First-principles data

Crystal, Space group, Method, WGP extinction ratio at λ = 248 nm [dB], Transmittance of the wire-grid polarizer at 248 nm [%]
hexagonal Hf₂TiSnC₂, "P6₃/mmc, hexagonal", "Meep, on r2SCAN", 33.1, 46